| Crystal | Space group | System | Method | Result |
|---|---|---|---|---|
| orthorhombic HfGe3 | Cmcm, #63 | - | optB88-vdW | electronic density of states near the Fermi level (within about 0.2 eV) 0.287 states/eV per atom |
| orthorhombic Hf2Zr4FeSn2 | Amm2, #38 | - | HSE06 | electronic density of states near the Fermi level (within about 0.2 eV) 0.663 states/eV per atom |
| monoclinic vanadium dioxide | C2/m, #12 | - | PBEsol | electronic density of states near the Fermi level (within about 0.2 eV) 0.419 states/eV per atom; degree of spin polarisation around E_F 94.62 %; G_Hill 69.75 GPa; VRH-averaged elastic modulus E 182.6 GPa; largest single-site spin moment (m_max) 1.084 μB; Voigt-Reuss-Hill Poisson ratio ν_VRH 0.309 |
| orthorhombic AgCuAl2 | Cmme, #67 | using the IrCuAl2 cell parameters | HSE06 | electronic density of states near the Fermi level (within about 0.2 eV) 0.249 states/eV per atom |
| tetragonal HfMoNiSi2 | I-4m2, #119 | using the HfCoNiSi2 cell parameters | PBEsol | electronic density of states near the Fermi level (within about 0.2 eV) 0.679 states/eV per atom |
| Mg6RuIn2 | P-62m | - | HSE06 | electronic density of states near the Fermi level (within about 0.2 eV) 0.361 states/eV per atom |
| orthorhombic Al3N2Sb | Immm, #71 | - | PBEsol | electronic density of states near the Fermi level (within about 0.2 eV) 0.234 states/eV per atom |
| tetragonal MgWRu2 | P4/mmm, #123 | - | PBEsol+SOC | electronic density of states near the Fermi level (within about 0.2 eV) 0.392 states/eV per atom; average Fermi velocity 4.028 10⁵ m/s |